First-principles data

AgNb₂O₆ (space group P2₁/c) was studied in DFT (r2SCAN), where its mean spins with what they induce (Ag) equals 0.79 μB.